DFT results

According to HISS, a neutral missing Se atom in ordered PdSe0.5S1.5 (Pc) (24-site supercell) has a calculated largest eigenvalue gap in the neighborhood of the Fermi level of 0.840 eV and a calculated E_gap (HOMO-LUMO) of 0.840 eV.
According to v2-sregTM, α-La2W2O9 has a calculated largest eigenvalue gap in the neighborhood of the Fermi level of 3.217 eV and a calculated E_gap (HOMO-LUMO) of 3.217 eV.
At the HSE06+D3(BJ) level, a neutral missing Ga atom (site 5 of 8) in Ga8Te3Se3S2 (Cm) (32-site supercell) shows a calculated largest eigenvalue gap in the neighborhood of the Fermi level of 1.022 eV and a calculated E_gap (HOMO-LUMO) of 0.000 eV.
According to HISS, a neutral missing Ca atom in Ca2CrPO7 (Cm) (33-site supercell) (remark: doubtful) has a calculated largest eigenvalue gap in the neighborhood of the Fermi level of 1.677 eV.
At the rVV10 level, Br substituting for I (site 2 of 4) in molybdenum(III) iodide (Pmmn) (1 of 24 replaced) shows a calculated largest eigenvalue gap in the neighborhood of the Fermi level of 1.167 eV and a calculated E_gap (HOMO-LUMO) of 1.167 eV.